At the r2SCAN level, Fe3Si (space group Immm) shows a unscreened plasma energy of free electrons of 5.48 eV, a least unscreened plasma energy over polarisations of 5.14 eV, a lowest plasmon of 19.74 eV, a plasmonic quality −ε1/ε2 at 633 nm of 0.12, a sunlight absorbed by an opaque piece of 39 % and a daylight through a 10 nm film of 24 %.
At the r²SCAN+rVV10 level, La6SbP3S2 (space group C2/m) shows a unscreened plasma energy of free electrons of 3.46 eV, a least unscreened plasma energy over polarisations of 3.32 eV, a lowest plasmon of 1.17 eV, a width of clear window above plasmon of 0.00 eV, a sunlight absorbed by an opaque piece of 66 % and a daylight through a 10 nm film of 56 %.
According to r²SCAN+rVV10 with HSE06 band edges, the H interstitial (H_i) in Zn3BeTe4 (space group I-42m) (at the chemical potential limit most favorable to the defect) has a formation energy with Fermi level at valence band top (charge +1) of 1.35 eV, a formation energy with Fermi level at valence band top (charge 0) of 2.83 eV and a formation energy with Fermi level at valence band top (charge -1) of 3.04 eV.
At the r2SCAN level, Y4PdSn8 (space group Pmm2) shows an absorption of a small sphere in water (400 to 700 nm) of 15 μm²/μm³ and an absorption of a small sphere in water (700 to 1350 nm) of 5.6 μm²/μm³.
At the r2SCAN level, Fe2NbGa (space group P4/mmm) shows an electrons per atom (filled shells, Fe 3d) of 6.8, a band centre from the Fermi level (filled shells, Fe 3d) of -2.52 eV, an electrons per atom (filled shells, Nb 4d) of 4.4, a band centre from the Fermi level (filled shells, Nb 4d) of -2.84 eV, an electrons per atom (filled shells, Ga 4s) of 1.1 and a band centre from the Fermi level (filled shells, Ga 4s) of -7.50 eV.
According to r²SCAN+rVV10, CsRb3Cr3VCl12 (space group R-3) has a largest atomic moment of 3.45 μB, a magnetisation of 0.21 T and a lead of parallel spins over the best other order of -14.1 meV per magnetic atom.
At the r2SCAN level, La3Ga2AlCr2O12 (space group I41/acd) (temperature: 300) shows a share of the heat-carrying phonons' scattering that is by four-phonon collisions at 300 K by the Boltzmann equation in r2SCAN of 3.3 % and a free path beyond which half of the heat is carried at 300 K by the Boltzmann equation in r2SCAN of 220.3 nm.
At the rev-vdW-DF2 level, PrNdSb2 (space group R-3m) shows a volume of 32.4 Å³/atom.
According to r²SCAN+rVV10, a (10-14) slab of RhBO3 (space group R-3c) has a surface energy of 1.66 J/m2.
At the r²SCAN+U level, Mg2TaMoO6 (space group R3) (at 600 K) shows a lattice thermal conductivity within one 100 nm grain (a) of 3.1 W/(m K), a lattice thermal conductivity within one 100 nm grain (b) of 3.1 W/(m K) and a lattice thermal conductivity within one 100 nm grain (c) of 3.2 W/(m K).
At the TASK level, La2PbTiO6 (space group R3) shows an electron effective mass of 4.74 m_e.
According to HISS, Fr2Na3I5 (space group C2/m) has a theoretical band gap of 4.71 eV.
According to r²SCAN+U, alpha-Mn2V2O7 (space group P-1) has a magnetisation of 0.83 T.
At the r²SCAN+rVV10 level, K3WS4 (space group Pnma) shows an energy above hull of 0.0 meV/atom, a cohesive energy of 4.09 eV/atom, a density of 3.19 g/cm³ and a formation energy with spin-orbit coupling of -1.150 eV/atom.
According to r2SCAN, Sr2Zn15Al2 (space group R-3m) has an interband ε2 (3 eV) of 14 and an interband ε2 (5 eV) of 3.4.
At the PBEsol level, V2AuC (space group R-3m) shows a lowest optical phonon at the zone centre (negative if imaginary) of 80.67 cm⁻¹, a resistivity from phonons at 300 K (in the basal plane) of 11.92 μΩ cm, a resistivity from phonons at 300 K (along c) of 21.30 μΩ cm, an electron-phonon coupling constant λ of 0.249 and an electrons' mean free path at 300 K of 8.712 nm.